{"formula": "ScTiAu6", "sg": "Pmm2", "xc": "r²SCAN", "width of the magnon spectrum [meV]": 173}
{"formula": "tetragonal YZr2Co2", "sg": "#139", "xc": "r²SCAN", "remark": "The state that began with all its spins parallel has lost its moments, and lies 2.8 meV per spin above this order in r2SCAN, which is far less than parallel spins do in the model. So its spins don't follow the model, and none of these values can be relied on", "width of the magnon spectrum [meV]": 186}
{"formula": "hexagonal Sc2IrAl3", "sg": "#194", "xc": "r²SCAN", "width of the magnon spectrum [meV]": 205}